Calculated properties

Compound; Space group; Functional; Result
TaFeB2; Pnma; r2SCAN; "intraband plasma frequency 2.22 eV; rms band velocity at the Fermi level 3.22 ×10⁵ m/s; electrical resistivity times electron MFP 34.1 ×10⁻¹⁶ Ω m²; lowest free-carrier plasma energy 2.13 eV; maximum plasma frequency 2.31 eV; resistivity × MFP along the best axis 30.7 ×10⁻¹⁶ Ω m²"
Ba2Pd4AgSb3; P-4m2; r2SCAN; "intraband plasma frequency 3.88 eV; rms band velocity at the Fermi level 5.35 ×10⁵ m/s; electrical resistivity times electron MFP 18.6 ×10⁻¹⁶ Ω m²; lowest free-carrier plasma energy 2.95 eV; maximum plasma frequency 4.27 eV; resistivity × MFP along the best axis 15.1 ×10⁻¹⁶ Ω m²"
HfTiZn; P4/mmm; r2SCAN; "intraband plasma frequency 3.70 eV; rms band velocity at the Fermi level 3.33 ×10⁵ m/s; electrical resistivity times electron MFP 13.1 ×10⁻¹⁶ Ω m²; lowest free-carrier plasma energy 2.65 eV; maximum plasma frequency 4.13 eV; resistivity × MFP along the best axis 10.7 ×10⁻¹⁶ Ω m²"
CaNbRu; P4/nmm; r2SCAN; "intraband plasma frequency 3.13 eV; rms band velocity at the Fermi level 3.31 ×10⁵ m/s; electrical resistivity times electron MFP 18.2 ×10⁻¹⁶ Ω m²; lowest free-carrier plasma energy 1.84 eV; maximum plasma frequency 3.61 eV; resistivity × MFP along the best axis 14.0 ×10⁻¹⁶ Ω m²"
ThCu5In; Pnma; r2SCAN; "intraband plasma frequency 2.62 eV; rms band velocity at the Fermi level 3.35 ×10⁵ m/s; electrical resistivity times electron MFP 26.8 ×10⁻¹⁶ Ω m²; lowest free-carrier plasma energy 2.34 eV; maximum plasma frequency 3.08 eV; resistivity × MFP along the best axis 21.1 ×10⁻¹⁶ Ω m²"
LaAgPb; P6_3mc; r2SCAN; "intraband plasma frequency 0.96 eV; rms band velocity at the Fermi level 3.52 ×10⁵ m/s; electrical resistivity times electron MFP 247 ×10⁻¹⁶ Ω m²; lowest free-carrier plasma energy 0.62 eV; maximum plasma frequency 1.09 eV; resistivity × MFP along the best axis 208 ×10⁻¹⁶ Ω m²"
Hf3Pd4Ge2Si2; Immm; r2SCAN; "intraband plasma frequency 1.76 eV; rms band velocity at the Fermi level 3.15 ×10⁵ m/s; electrical resistivity times electron MFP 66.1 ×10⁻¹⁶ Ω m²; lowest free-carrier plasma energy 1.07 eV; maximum plasma frequency 2.24 eV; resistivity × MFP along the best axis 45.1 ×10⁻¹⁶ Ω m²"
Pt2SnBi3; Pm; r2SCAN+rVV10; "intraband plasma frequency 4.38 eV; rms band velocity at the Fermi level 8.26 ×10⁵ m/s; electrical resistivity times electron MFP 21.9 ×10⁻¹⁶ Ω m²; lowest free-carrier plasma energy 3.32 eV; maximum plasma frequency 5.06 eV; resistivity × MFP along the best axis 15.9 ×10⁻¹⁶ Ω m²"
CaPt5Sn2; Immm; r2SCAN; "intraband plasma frequency 3.71 eV; rms band velocity at the Fermi level 5.49 ×10⁵ m/s; electrical resistivity times electron MFP 22.4 ×10⁻¹⁶ Ω m²; lowest free-carrier plasma energy 2.69 eV; maximum plasma frequency 4.89 eV; resistivity × MFP along the best axis 12.9 ×10⁻¹⁶ Ω m²"
VCoNiRh; Pmmm; r2SCAN; "intraband plasma frequency 4.00 eV; rms band velocity at the Fermi level 4.13 ×10⁵ m/s; electrical resistivity times electron MFP 14.1 ×10⁻¹⁶ Ω m²; lowest free-carrier plasma energy 3.88 eV; maximum plasma frequency 4.12 eV; resistivity × MFP along the best axis 13.2 ×10⁻¹⁶ Ω m²"
Ba2Pt6SnB; R-3m; r2SCAN; "intraband plasma frequency 3.17 eV; rms band velocity at the Fermi level 5.54 ×10⁵ m/s; electrical resistivity times electron MFP 29.5 ×10⁻¹⁶ Ω m²; lowest free-carrier plasma energy 2.10 eV; maximum plasma frequency 3.58 eV; resistivity × MFP along the best axis 23.8 ×10⁻¹⁶ Ω m²"
Y5GaS4; I4/m; r2SCAN; "intraband plasma frequency 3.87 eV; rms band velocity at the Fermi level 6.66 ×10⁵ m/s; electrical resistivity times electron MFP 22.3 ×10⁻¹⁶ Ω m²; lowest free-carrier plasma energy 3.61 eV; maximum plasma frequency 4.33 eV; resistivity × MFP along the best axis 18.1 ×10⁻¹⁶ Ω m²"
Pd5PtSe12; C2/m; r2SCAN+rVV10; "intraband plasma frequency 1.92 eV; rms band velocity at the Fermi level 3.10 ×10⁵ m/s; electrical resistivity times electron MFP 47.0 ×10⁻¹⁶ Ω m²; lowest free-carrier plasma energy 1.83 eV; maximum plasma frequency 2.02 eV; resistivity × MFP along the best axis 44.4 ×10⁻¹⁶ Ω m²"
La6CoPt2Br3; C2/m; r2SCAN+rVV10; "intraband plasma frequency 2.16 eV; rms band velocity at the Fermi level 2.79 ×10⁵ m/s; electrical resistivity times electron MFP 31.9 ×10⁻¹⁶ Ω m²; lowest free-carrier plasma energy 0.91 eV; maximum plasma frequency 2.59 eV; resistivity × MFP along the best axis 22.4 ×10⁻¹⁶ Ω m²"
Th2Zn17-type Gd2Co17; -; r2SCAN; "intraband plasma frequency 3.51 eV; rms band velocity at the Fermi level 2.63 ×10⁵ m/s; electrical resistivity times electron MFP 16.5 ×10⁻¹⁶ Ω m²; lowest free-carrier plasma energy 3.47 eV; maximum plasma frequency 3.58 eV; resistivity × MFP along the best axis 15.6 ×10⁻¹⁶ Ω m²"
Ni2F5; C2/m; r2SCAN+U; "intraband plasma frequency 1.34 eV; rms band velocity at the Fermi level 2.22 ×10⁵ m/s; electrical resistivity times electron MFP 64.6 ×10⁻¹⁶ Ω m²; lowest free-carrier plasma energy 1.08 eV; maximum plasma frequency 1.46 eV; resistivity × MFP along the best axis 49.5 ×10⁻¹⁶ Ω m²"
BaAg2Al2; P4/nmm; r2SCAN; "intraband plasma frequency 4.31 eV; rms band velocity at the Fermi level 5.34 ×10⁵ m/s; electrical resistivity times electron MFP 15.5 ×10⁻¹⁶ Ω m²; lowest free-carrier plasma energy 3.62 eV; maximum plasma frequency 4.62 eV; resistivity × MFP along the best axis 12.5 ×10⁻¹⁶ Ω m²"
ZrPdGe; P2_1/m; r2SCAN; "intraband plasma frequency 1.73 eV; rms band velocity at the Fermi level 2.72 ×10⁵ m/s; electrical resistivity times electron MFP 48.4 ×10⁻¹⁶ Ω m²; lowest free-carrier plasma energy 1.26 eV; maximum plasma frequency 2.34 eV; resistivity × MFP along the best axis 29.2 ×10⁻¹⁶ Ω m²"
Fe3Ni2Rh2; C2/m; r2SCAN; "intraband plasma frequency 4.70 eV; rms band velocity at the Fermi level 3.78 ×10⁵ m/s; electrical resistivity times electron MFP 11.1 ×10⁻¹⁶ Ω m²; lowest free-carrier plasma energy 4.07 eV; maximum plasma frequency 5.25 eV; resistivity × MFP along the best axis 9.28 ×10⁻¹⁶ Ω m²"
Mn; I-43m; r2SCAN; "intraband plasma frequency 1.28 eV; rms band velocity at the Fermi level 0.97 ×10⁵ m/s; electrical resistivity times electron MFP 32.9 ×10⁻¹⁶ Ω m²; degree of spin polarization of the current -25 %"
PtHg2; P4/mmm; r2SCAN; "intraband plasma frequency 6.48 eV; rms band velocity at the Fermi level 11.1 ×10⁵ m/s; electrical resistivity times electron MFP 13.4 ×10⁻¹⁶ Ω m²; lowest free-carrier plasma energy 5.58 eV; maximum plasma frequency 6.88 eV; resistivity × MFP along the best axis 12.0 ×10⁻¹⁶ Ω m²"
Li23Sr6; Fm-3m; r2SCAN; "intraband plasma frequency 3.83 eV; rms band velocity at the Fermi level 5.16 ×10⁵ m/s; electrical resistivity times electron MFP 18.4 ×10⁻¹⁶ Ω m²"
Co4Ga3Ge; R3; r2SCAN; "intraband plasma frequency 2.32 eV; rms band velocity at the Fermi level 1.73 ×10⁵ m/s; electrical resistivity times electron MFP 21.0 ×10⁻¹⁶ Ω m²; lowest free-carrier plasma energy 2.31 eV; maximum plasma frequency 2.33 eV; resistivity × MFP along the best axis 20.1 ×10⁻¹⁶ Ω m²"
Li3V2F8; P2_1/c; r2SCAN+U; "intraband plasma frequency 0.36 eV; rms band velocity at the Fermi level 0.48 ×10⁵ m/s; electrical resistivity times electron MFP 194 ×10⁻¹⁶ Ω m²; lowest free-carrier plasma energy 0.06 eV; maximum plasma frequency 0.55 eV; resistivity × MFP along the best axis 87.0 ×10⁻¹⁶ Ω m²"
La6Ir2Pt; P-31m; r2SCAN; "intraband plasma frequency 2.70 eV; rms band velocity at the Fermi level 3.61 ×10⁵ m/s; electrical resistivity times electron MFP 25.8 ×10⁻¹⁶ Ω m²; lowest free-carrier plasma energy 2.52 eV; maximum plasma frequency 3.05 eV; resistivity × MFP along the best axis 21.6 ×10⁻¹⁶ Ω m²"
Ba4SrFe5O15; P4/mmm; r2SCAN+U; "intraband plasma frequency 2.84 eV; rms band velocity at the Fermi level 5.14 ×10⁵ m/s; electrical resistivity times electron MFP 34.6 ×10⁻¹⁶ Ω m²; lowest free-carrier plasma energy 2.05 eV; maximum plasma frequency 3.16 eV; resistivity × MFP along the best axis 28.9 ×10⁻¹⁶ Ω m²"
BaAu3Bi; C2/m; r2SCAN+rVV10; "intraband plasma frequency 3.90 eV; rms band velocity at the Fermi level 7.02 ×10⁵ m/s; electrical resistivity times electron MFP 24.9 ×10⁻¹⁶ Ω m²; lowest free-carrier plasma energy 1.81 eV; maximum plasma frequency 5.00 eV; resistivity × MFP along the best axis 16.4 ×10⁻¹⁶ Ω m²"
Ca3Ga3Ge2; Cmcm; r2SCAN; "intraband plasma frequency 2.96 eV; rms band velocity at the Fermi level 5.20 ×10⁵ m/s; electrical resistivity times electron MFP 31.2 ×10⁻¹⁶ Ω m²; lowest free-carrier plasma energy 1.80 eV; maximum plasma frequency 3.97 eV; resistivity × MFP along the best axis 18.6 ×10⁻¹⁶ Ω m²"
KZr2F8; C2/m; r2SCAN; "intraband plasma frequency 1.17 eV; rms band velocity at the Fermi level 1.59 ×10⁵ m/s; electrical resistivity times electron MFP 59.3 ×10⁻¹⁶ Ω m²; lowest free-carrier plasma energy 0.37 eV; maximum plasma frequency 1.83 eV; resistivity × MFP along the best axis 24.7 ×10⁻¹⁶ Ω m²"
YbCr2Al20; Fd-3m; r2SCAN; "intraband plasma frequency 2.83 eV; rms band velocity at the Fermi level 3.58 ×10⁵ m/s; electrical resistivity times electron MFP 25.2 ×10⁻¹⁶ Ω m²; degree of spin polarization of the current 0.0 %"
CaLa3Ir2; Ibam; r2SCAN; "intraband plasma frequency 2.45 eV; rms band velocity at the Fermi level 3.34 ×10⁵ m/s; electrical resistivity times electron MFP 29.1 ×10⁻¹⁶ Ω m²; lowest free-carrier plasma energy 2.07 eV; maximum plasma frequency 2.90 eV; resistivity × MFP along the best axis 22.5 ×10⁻¹⁶ Ω m²"
CaLa3N; Pm-3m; r2SCAN+rVV10; "intraband plasma frequency 4.08 eV; rms band velocity at the Fermi level 4.07 ×10⁵ m/s; electrical resistivity times electron MFP 12.9 ×10⁻¹⁶ Ω m²"